First-principles data

[r2SCAN meta-GGA] Ta4BC2 (space group Cmcm): Ta 5d partial density of states at the Fermi level per eV per Ta atom = 0.48, B 2p partial density of states at the Fermi level per eV per B atom = 0.094, C 2p partial density of states at the Fermi level per eV per C atom = 0.093
[DFT (PBEsol)] MgCrP₂O₇ (space group C2), As substituting for P (AsP), 12.5% As substitution (remark: doubtful: the cell isn't fully relaxed): net spin magnetisation per cell = 16 μB, maximum spin magnetic moment on a single atom = 3.284 μB
[r2SCAN meta-GGA] BaBeO2 (space group P3121): density-of-states mass of conduction electrons = 3.5 mₑ, Nc at 300 K = 1.7e+20 per cm³, spacing of the two lowest CBs = 0.27 eV, mh* = 4.3 mₑ, hole DOS effective mass = 12 mₑ, NV (300 K) = 1.1e+21 per cm³
[r2SCAN+U] MnO(SO₄) (space group C2/c): absolute value of the nuclear quadrupole coupling constant of sulfur = 1.78 MHz, position of the highest-frequency peak in the sulfur NQR spectrum = 0.896 MHz
[r2SCAN meta-GGA] ScZrGa₃ (space group Cmcm): product of resistivity and electron mean free path along the least favourable axis = 30.5 ×10⁻¹⁶ Ω m²
[r2SCAN meta-GGA] Hf₂RuPd (space group P4/mmm) (remark: metallic, and in good metals electrons carry most of the heat): B/G ratio = 3.01, longitudinal wave velocity = 4.43 km s⁻¹, transverse sound velocity = 2.13 km s⁻¹, mean sound velocity vm = 2.39 km s⁻¹, Debye temperature (ΘD) = 274 K, minimum phonon thermal conductivity = 0.72 W m-1 K-1
[r2SCAN meta-GGA] hexagonal InGaO₃ (space group P6₃/mmc), at T = 300 K: a-axis lattice thermal conductivity = 24 W m-1 K-1, κL,b = 24 W m-1 K-1, κ_lat (c axis) = 22 W m-1 K-1
[HSE06 hybrid DFT] ordered Cd₀.₇₅Zn₀.₂₅Se (space group R3m), under an applied pressure of 3 GPa: calculated minimum direct band gap = 1.672 eV
[r2SCAN meta-GGA] Sr₂Ca (space group C2/m): plasma frequency = 0.95 eV, vF,rms = 1.94 ×10⁵ m/s, product of resistivity and mean free path = 120 ×10⁻¹⁶ Ω m², ωp,min = 0.69 eV, maximum plasma frequency = 1.31 eV, ρ × λ (best axis) = 66.9 ×10⁻¹⁶ Ω m²
[r2SCAN with spin–orbit coupling] CaAu₂SnSe₄ (space group I222), holes: Seebeck coefficient at 900 K and a carrier concentration of 1e+18 cm⁻³ = 618 uV/K, Seebeck coefficient at 900 K and a carrier concentration of 1e+19 cm⁻³ = 422 uV/K, Seebeck coefficient at 900 K and a carrier concentration of 1e+20 cm⁻³ = 229 uV/K, Seebeck coefficient at 900 K and a carrier concentration of 1e+21 cm⁻³ = 76 uV/K
[HSE06 with spin-orbit coupling where it matters, at 300 K] Cd3I5Cl (space group P31m): electron density-of-states effective mass (HSE06) = 1.84 mₑ
[HSE06+D3(BJ)] VSnS₂Te₂ (space group P3m1): calculated Eg = 0.00 eV
[r2SCAN meta-GGA] ZrCo₂Ga₃ (space group Cmcm): absolute value of the nuclear quadrupole coupling constant of cobalt = 9.84 MHz, position of the highest-frequency peak in the cobalt NQR spectrum = 2.03 MHz
[r2SCAN meta-GGA] Rb2SeO4 (space group Pnma): mean Bader effective charge QB of Rb = 0.89 e, mean Bader effective charge QB of Se = 2.92 e, mean Bader effective charge QB of O = -1.18 e
[r2SCAN+rVV10] Ba₂Cu₃AgSb₄ (space group P4̄m2): mean Bader effective charge QB of Ba = 1.27 e, mean Bader effective charge QB of Cu = -0.10 e, mean Bader effective charge QB of Ag = -0.22 e, mean Bader effective charge QB of Sb = -0.51 e
[r2SCAN meta-GGA] SrMgGa₂Si (space group Imm2): imaginary part of the interband dielectric function at 0.5 eV = 39, imaginary part of the interband dielectric function at 0.75 eV = 26, imaginary part of the interband dielectric function at 1 eV = 18, imaginary part of the interband dielectric function at 1.25 eV = 21, imaginary part of the interband dielectric function at 1.5 eV = 21, imaginary part of the interband dielectric function at 2 eV = 22